Computed values

| formula | space group | theory | result |
|---|---|---|---|
| Cs2TlBiCl6 | #225 | r²SCAN+rVV10 | unit cell volume 1449 Å³; number of atoms in the cell 40; volume per atom 36.23 Å³ |
| Cu2GaScS4 | #82 | DFT (r2SCAN) | conventional cell volume 316.0 Å³; number of atoms in the cell 16 |
| Co2MoSi3 | #26 | DFT (PBE) | unit cell volume (12 atoms) 154.6 Å³ |
| Cu2MgSiS4 | Pmn21 | DFT (r2SCAN) | volume of the conventional unit cell (16 atoms) 298.1 Å³ |
| BaSrNi2Rh4In8 | #10 | PET-OMat-S (machine-learned potential) | cell volume V 355.5 Å³; number of formula units Z 1; volume per atom 22.22 Å³ |
| lead(II) selenide (PbSe) | #63 | rev-vdW-DF2 | unit cell volume 229.4 Å³; number of formula units Z 4; volume per atom 28.68 Å³ |
| Na2ScTiO4 | #10 | SevenNet-0 (machine-learned potential) | conventional cell volume 92.00 Å³; number of formula units Z 1 |
| Cd8Se3Te5 | #6 | DFT (r2SCAN) | volume of the unit cell (16 atoms) 524.7 Å³ |
| B2 CuSc | - | MACE-MPA-0 (machine-learned potential) | unit-cell volume 34.68 Å³; number of formula units Z 1 |
| BiSe | Fm-3m | PBE+D3(BJ) | unit cell volume 223.7 Å³; number of atoms in the cell 8 |
| ScIn3BN5 | #160 | DFT (r2SCAN) | cell volume (hexagonal axes) 409.0 Å³; number of formula units Z 3; volume per atom 13.63 Å³ |
| anatase-type zirconium oxide | - | DFT (r2SCAN) | unit cell volume 172.6 Å³; number of formula units Z 4 |